Computed values

Compound, Space group, System, Method, Site-averaged isomer shift δ_IS (rel. to Ir metal) [mm/s]
orthorhombic Al5Ir3La, Pnma, 193Ir Mössbauer spectroscopy, DFT (r2SCAN), 0.71